compound, space group, case, theory, remark, surface energy [J/m²]
Pd2Cu3Ga8, Cmmm, "(010) surface, 6.1 Å film", optPBE-vdW, doubtful: it includes the strain energy of another functional's geometry, 1.08
Sc3Ga2N5, Immm, "(010) surface, 4.4 Å film", GGA-PBEsol, -, 0.99
Ba2ZrF8 (100) surface, "Pnma, no. 62", "top layer Ba, then 2 F", r²SCAN, -, 0.42
BaZnS2 (012) surface, "Pnma, no. 62", -, r²SCAN, -, 0.51
TiNi2Cu (100) surface, "Pmmn, no. 59", 4.2 Å thick layer, GGA-PBEsol, -, 2.18
CaIn2Sb2 (20-21) surface, "P63/mmc, no. 194", -, r2SCAN+rVV10, -, 0.70
ordered Rb0.75Li0.25Ge0.5Si0.5 (011) surface, "Pnma, no. 62", -, r²SCAN, perhaps lowered by a distortion, 0.33
KAg2SbS4, I-42m, (100) surface, r²SCAN, -, 0.20
Ti4IrAg (101) surface, "P4/mmm, no. 123", "top layer Ti, then Ti and IrAg", r²SCAN, -, 2.27
B3NPAs (010) surface, "Cm, no. 8", 4.4 Å thick layer, PET-MAD-S 1.6 (machine-learned potential), -, 0.81
Nb4InC2Se (11-20) surface, "P-6m2, no. 187", 6.5 Å thick layer, r²SCAN, -, 2.03
La3YO6 (21-34) surface, "R-3, no. 148", "top layer LaO, then LaO and La2Y2O8", r²SCAN, -, 0.98
TiTe5 (021) surface, "Cmcm, no. 63", "top layer half a plane of Te, then half a plane of Te and Te", r2SCAN+rVV10, -, 0.24
Y2Ni4AlSi3, P-4m2, "(104) surface, no spin", r²SCAN, -, 1.88
L21 HfPd2Al (110) surface, -, 9.0 Å thick layer, PET-OMAD-S (machine-learned potential), -, 1.50
La2FeAlO6 (11-20) surface, "R-3, no. 148", "top layer O, then O and O", r2SCAN+U, -, 1.31